Calculated properties

crystal & symmetry & theory & total moment μ$_{tot}$ [μB per formula unit] \\
\hline
sodium iridium silicide NaIr$_2$Si$_2$ & I4/mmm & r2SCAN & 0.00 \\
AgZn2AlO4 & I-42m & r2SCAN & 0.00 \\
CuNbO$_3$F & P$\bar{1}$ & r2SCAN & 0.00 \\
BaGaAlO4 & P63 & PBEsol & 0.00 \\
intermetallic IrNi$_4$ & I4/m & r2SCAN & 3.66 \\
Na$_3$Li(O$_2$)$_2$ & P$\bar{6}$m2 & r2SCAN & 0.00 \\
K$_3$Be$_2$P$_2$F & I4/mmm & r2SCAN+rVV10 & 0.00 \\
K2ReO3 & Immm & r2SCAN+rVV10 & 0.00 \\